DFT results

[DFT-r2SCAN] LiSr3RuO6 (R-3c): density = 5.21 g/cm³, energy above competing phases = -65 meV/atom, cohesive energy = 5.22 eV/atom
[r2SCAN+rVV10] In1 Mg2 Na1 Te4 (I-42m, tetragonal): density = 4.09 g/cm³, energy above competing phases = 24 meV/atom, cohesive energy = 3.02 eV/atom
[DFT-PBEsol] Ag3 Au3 Fr2 S4 (P-1, triclinic): density = 6.817 g/cm³, mean distance to the nearest neighbour = 2.558 Å, lattice constant a = 5.867 Å, lattice constant b = 8.183 Å, lattice constant c = 8.537 Å, mean distance from Ag to its 2 nearest neighbours = 2.372 Å
[DFT-r2SCAN] CaCu5-type LaCo5: density = 8.18 g/cm³; vs lab value: density = 8.03 g/cm³ (approximate)
[DFT-HSE06] NaCu2PSe4 (I-42m): density = 4.538 g/cm³, mean distance to the nearest neighbour = 2.364 Å, lattice constant a = 6.156 Å, lattice constant c = 9.598 Å, mean distance from Se to its 3 nearest neighbours = 2.385 Å
[r2SCAN+rVV10] BiSb4S8 (F-43m): density = 4.35 g/cm³
[r2SCAN+U] As1 Cs1 Ni1 O4 (R-3, rhombohedral): density = 4.75 g/cm³, energy above competing phases = -29 meV/atom
[DFT-r2SCAN] Hf4SiGe3 (Pm): density = 11.18 g/cm³, mean distance to the nearest neighbour = 2.650 Å, lattice constant a = 5.300 Å, lattice constant b = 3.872 Å, lattice constant c = 6.951 Å, β of the conventional cell = 90.20 °
[DFT-r2SCAN] In1 S6 Sc3 (R3, rhombohedral): density = 3.42 g/cm³, energy above competing phases = 44 meV/atom, cohesive energy = 5.00 eV/atom
[r2SCAN+rVV10] amorphous Ge17Sb8Te75 (remark: a learned potential made the glass): density = 5.62 g/cm³
[r2SCAN+rVV10] Bi2 O6 Pt1 (Pna21, orthorhombic): density = 9.85 g/cm³, energy above competing phases = 63 meV/atom, cohesive energy = 4.14 eV/atom
[a learned potential] amorphous Ge19Si12Te35.2Se33.8: density = 4.352 g/cm³, number density = 29.522 atoms/nm³, mean coordination = 2.646
[r2SCAN+rVV10] amorphous Hf67Ta26Y7 oxide (remark: a learned potential made the glass): density = 8.692 g/cm³, Young's modulus = 131.419 GPa, mean coordination of the cations = 6.342, mean bond length = 2.095 Å, formation energy = -3.540 eV/atom
[DFT-r2SCAN] magnesium hafnate (MgHfO3) (P63cm, hexagonal): density = 7.36 g/cm³, energy above competing phases = 12 meV/atom, cohesive energy = 6.80 eV/atom
[DFT-r2SCAN] L12 Fe3Ni: density = 8.06 g/cm³
[DFT-r2SCAN] C1 V3 (Cmcm, orthorhombic): density = 6.38 g/cm³, energy above competing phases = 29 meV/atom, cohesive energy = 5.81 eV/atom, states at Fermi level = 0.46 per eV per atom
[DFT-HSE06] Al15 O48 Ti1 W8 (P312, trigonal): density = 6.66 g/cm³, energy above competing phases = 84 meV/atom
[DFT-r2SCAN] HfGeO4 (I41/a): density = 8.44 g/cm³, energy above competing phases = -18 meV/atom, cohesive energy = 6.43 eV/atom
[r2SCAN+U] Mn2FeSbO6 (P21/c): density = 5.88 g/cm³, energy above competing phases = 40 meV/atom; vs lab value: Mn2FeSbO6 (ilmenite type, R-3): density = 5.63 g/cm³
[DFT-r2SCAN] Fe5 P3 Zr1 (Pnma, orthorhombic): density = 7.04 g/cm³
[DFT-r2SCAN] Mn3Al9Ge (P63/mmc): density = 4.18 g/cm³, energy above competing phases = 33 meV/atom, cohesive energy = 3.70 eV/atom, states at Fermi level = 0.50 per eV per atom
[r2SCAN+rVV10] amorphous Hf0.91Si0.09O1.405N0.396 (remark: a learned potential made the glass): density = 9.12 g/cm³
[DFT-PBEsol] Hf2Ti2Te3Se3 (P-1), 2 + 2 superlattice: density = 7.764 g/cm³, mean distance to the nearest neighbour = 2.631 Å, lattice constant a = 6.674 Å, lattice constant b = 7.435 Å, lattice constant c = 9.536 Å, mean distance from Te to its 3 nearest neighbours = 2.801 Å
[r2SCAN+rVV10] Al1 F7 Hf1 (P21/c, monoclinic): density = 5.51 g/cm³, cohesive energy = 5.87 eV/atom
[r2SCAN+rVV10] amorphous Al60Y40 oxide (remark: a learned potential made the glass): density = 4.04 g/cm³
[r2SCAN+rVV10] amorphous Al58La42 oxynitride with 47% N (remark: a learned potential made the glass): density = 4.81 g/cm³
[HSE06+D3] As1 Sb1 Se4 (P-1, triclinic): density = 4.891 g/cm³, mean distance to the nearest neighbour = 2.427 Å, lattice constant a = 5.891 Å, lattice constant b = 8.231 Å, lattice constant c = 8.139 Å, mean distance from the As site to its 5 nearest neighbours = 2.779 Å
[DFT-r2SCAN] C3 Ti1 Zr2 (P-3m1, trigonal): density = 6.09 g/cm³, energy above competing phases = 56 meV/atom, cohesive energy = 7.42 eV/atom, states at Fermi level = 0.13 per eV per atom
[r2SCAN+rVV10] amorphous Zn57Sn43 oxide (remark: a learned potential made the glass): density = 6.21 g/cm³
[r2SCAN+rVV10] amorphous Ta40Zr40Ge20 oxide (remark: a learned potential made the glass): density = 6.28 g/cm³
[DFT-HSE06] Ba1 O18 Pb2 V6 (C2, monoclinic): density = 4.576 g/cm³, mean distance to the nearest neighbour = 1.768 Å, lattice constant a = 8.332 Å, lattice constant b = 12.71 Å, lattice constant c = 7.851 Å, β of the conventional cell = 90.44 °
[r2SCAN+rVV10] O4 Pb5 (C2/m, monoclinic): density = 9.63 g/cm³, energy above competing phases = 155 meV/atom, cohesive energy = 3.97 eV/atom, states at Fermi level = 0.12 per eV per atom